Computed values

CuIr (space group P-6m2)
functional: RPBE
frequency of the lowest Γ-point optical mode (negative values denote imaginary frequencies): 91.88 1/cm

AuCu3-type Ga3Sc
functional: DFT-r2SCAN
frequency of the lowest Γ-point optical mode (negative values denote imaginary frequencies): 126.7 1/cm

Mg3Sb2 (space group P-3m1), -1% uniaxial strain along [11-20]
functional: DFT-PBEsol
frequency of the lowest Γ-point optical mode (negative values denote imaginary frequencies): 75.30 1/cm

Ag2CdS2 (space group P-3m1)
functional: DFT-PBEsol
frequency of the lowest Γ-point optical mode (negative values denote imaginary frequencies): 74.24 1/cm

Zn6HgPbS8 (space group P3m1)
functional: PET-MAD-S 1.6 (machine-learned potential)
frequency of the lowest Γ-point optical mode (negative values denote imaginary frequencies): -32.71 1/cm

L12 lanthanum tristannide (space group Pm-3m), +2.25% strain along [001], no Poisson relaxation
functional: DFT-r2SCAN
frequency of the lowest Γ-point optical mode (negative values denote imaginary frequencies): 29.33 1/cm

delafossite CuGaO2 (space group R-3m)
functional: DFT-PBEsol
frequency of the lowest Γ-point optical mode (negative values denote imaginary frequencies): 130.6 1/cm
mean phonon thermal conductivity κph at a temperature of 300 K: 28.45 W m-1 K-1
in-plane (⊥ c) lattice thermal conductivity at 300 K: 21.94 W m-1 K-1
Tr(κL)/3 at 300 K with zero isotopic mass variance: 28.92 W m-1 K-1

LiAgPd2 (space group Fm-3m), cell parameters taken from Pd2AgCu
functional: DFT-PBEsol
frequency of the lowest Γ-point optical mode (negative values denote imaginary frequencies): 134.7 1/cm

ordered Ga0.8Al0.2Bi (space group Imm2)
functional: PET-OMat-S (machine-learned potential)
frequency of the lowest Γ-point optical mode (negative values denote imaginary frequencies): 28.18 1/cm

wurtzite AlN (space group P63mc), +1.6% uniaxial strain along [0001]
functional: PBEsol+D3
frequency of the lowest Γ-point optical mode (negative values denote imaginary frequencies): 232.8 1/cm

KTaO3 (potassium tantalate) (space group Pm-3m), at p = 2 GPa
functional: DFT-PBEsol
remark: doubtful
frequency of the lowest Γ-point optical mode (negative values denote imaginary frequencies): 98.79 1/cm

tetradymite-type Sb2SeTe2 (space group R-3m), +2% equibiaxial strain in (0001)
functional: SevenNet-l3i5+D3(BJ) (machine-learned potential)
frequency of the lowest Γ-point optical mode (negative values denote imaginary frequencies): 42.74 1/cm

fluorite-type cobalt disilicide, uniaxial strain ε = -1% along [110]
functional: PET-MAD-S 1.6 (machine-learned potential)
frequency of the lowest Γ-point optical mode (negative values denote imaginary frequencies): 298.1 1/cm

phi-AgIn2 (space group I4/mcm)
functional: MACE-MPA-0 (machine-learned potential)
frequency of the lowest Γ-point optical mode (negative values denote imaginary frequencies): 45.79 1/cm

GaB2As2Sb (space group I-4m2)
functional: DFT-PBEsol
frequency of the lowest Γ-point optical mode (negative values denote imaginary frequencies): 85.47 1/cm
mean phonon thermal conductivity κph at a temperature of 300 K: 56.91 W m-1 K-1
in-plane (⊥ c) lattice thermal conductivity at 300 K: 66.58 W m-1 K-1
Tr(κL)/3 at 300 K with zero isotopic mass variance: 60.24 W m-1 K-1

CdHgSeTe (space group R3m), at 1 GPa
functional: Stillinger-Weber (force field)
frequency of the lowest Γ-point optical mode (negative values denote imaginary frequencies): 52.25 1/cm

CdBeSSe (space group P3m1), -2.4% equibiaxial strain in (0001)
functional: DFT-PBEsol
frequency of the lowest Γ-point optical mode (negative values denote imaginary frequencies): 70.13 1/cm
κL,c(300 K): 2.975 W m-1 K-1

zinc-blende ZnS, +1.2% equibiaxial strain in (001)
functional: DFT-PBE
frequency of the lowest Γ-point optical mode (negative values denote imaginary frequencies): 258.0 1/cm

ordered Hg0.5Zn0.5Se (space group P3m1)
functional: DFT (LDA)
frequency of the lowest Γ-point optical mode (negative values denote imaginary frequencies): 30.98 1/cm

Au2AsPO8 (space group C2)
functional: MACE-MPA-0 (machine-learned potential)
remark: doubtful: it relaxed to a cell whose proportions differ from the given one's by over 8%
frequency of the lowest Γ-point optical mode (negative values denote imaginary frequencies): 85.52 1/cm

LiSrGaP2 (space group I-4m2), -2% uniaxial strain along [110]
functional: SevenNet-l3i5 (machine-learned potential)
frequency of the lowest Γ-point optical mode (negative values denote imaginary frequencies): 39.66 1/cm

B2NP (space group Cm)
functional: PET-OMat-S+D3(BJ) (machine-learned potential)
frequency of the lowest Γ-point optical mode (negative values denote imaginary frequencies): 265.0 1/cm

PtMo2Ta (space group P4_2/mmc)
functional: DFT-PBEsol
frequency of the lowest Γ-point optical mode (negative values denote imaginary frequencies): 38.87 1/cm

RbNaH2O2 (space group Pm), -3% uniaxial strain along [001], other dimensions held
functional: DFT-PBEsol
frequency of the lowest Γ-point optical mode (negative values denote imaginary frequencies): -225.7 1/cm
⟨ε∞⟩: 2.368

AlCuPt (space group Imm2)
functional: DFT (LDA)
frequency of the lowest Γ-point optical mode (negative values denote imaginary frequencies): 124.8 1/cm

AlBP2 (space group R3m), +1.6% uniaxial strain along [0001], other dimensions held
functional: DFT-PBEsol
frequency of the lowest Γ-point optical mode (negative values denote imaginary frequencies): 135.2 1/cm

ordered PtGe0.5Si0.5 (space group Pmn2_1)
functional: DFT-PBEsol
frequency of the lowest Γ-point optical mode (negative values denote imaginary frequencies): 39.72 1/cm

SiC (silicon carbide) (space group P-6m2), -1.5% equibiaxial strain in (0001)
functional: rev-vdW-DF2
frequency of the lowest Γ-point optical mode (negative values denote imaginary frequencies): 66.60 1/cm

ordered Mg0.5Zn0.5O (space group R-3m)
functional: DFT-PBEsol
frequency of the lowest Γ-point optical mode (negative values denote imaginary frequencies): 163.1 1/cm

Nb2TiCN2 (space group P-6m2)
functional: SevenNet-l3i5 (machine-learned potential)
frequency of the lowest Γ-point optical mode (negative values denote imaginary frequencies): 104.9 1/cm

hcp rhenium
functional: PET-OMAD-S (machine-learned potential)
frequency of the lowest Γ-point optical mode (negative values denote imaginary frequencies): 113.8 1/cm

SnN3 (space group R-3m)
functional: DFT-r2SCAN
frequency of the lowest Γ-point optical mode (negative values denote imaginary frequencies): 113.2 1/cm